Q: What does GGA-PBE give for the terbium nickel thallium silicide TbNi4Tl2Si4 in I-42m?
A: The volume of the conventional unit cell is 361.7 Å³ and the number of formula units Z is 2.

Task: estimate the GGA-PBEsol result for In2GaAs2Sb in P3m1.
Answer: cell volume 170.4 Å³, number of atoms in the cell 6 and volume per atom 28.40 Å³

Task: estimate the SevenNet-l3i5 (machine-learned potential) result for KNa2SbS4 in I-42m.
Answer: unit cell volume (16 atoms) 416.3 Å³

Task: estimate the r²SCAN result for the titanium nickel phosphide Ti3Ni7P4 in C2/m.
Answer: unit-cell volume 329.6 Å³ and number of atoms in the cell 28

Task: estimate the HSE result for the rubidium strontium antimonide RbSrSb in P63/mmc.
Answer: unit cell volume 223.3 Å³, number of atoms in the cell 6 and volume per atom 37.21 Å³

Task: estimate the MACE-MPA-0 (machine-learned potential) result for the La-Ni-Zn-Ga compound La2Ni4ZnGa3 in P-4m2.
Answer: volume of the unit cell (10 atoms) 178.0 Å³

Task: estimate the MACE-MPA-0 (machine-learned potential) result for WRu3 in Pm-3m.
Answer: unit cell volume 58.33 Å³ and number of formula units Z 1

Task: estimate the GGA-PBEsol result for the hafnium vanadium oxide Hf3VO8 in Immm.
Answer: cell volume V 282.8 Å³ and number of formula units Z 2